NiAs-type chromium antimonide | DFT (PBEsol) | unit cell volume: 77.29 Å³ | number of atoms in the cell: 4
AsS2 in Pa-3 | r2SCAN+D3(BJ) | unit cell volume: 226.4 Å³ | number of atoms in the cell: 12